At the DD-RSH-CAM level, a calcium vacancy in Ca5(BO3)3F (Cm) (site 4b at 0.11 0.38 0.29) (remark: further charges may be stable) shows a transition level ε(+1/+2) measured from the VBM of 1.59 eV, a transition level ε(+1/+2) measured down from the CBM of 6.76 eV, a transition level ε(−2/+1) measured from the VBM of 2.84 eV and a transition level ε(−2/+1) measured down from the CBM of 5.52 eV.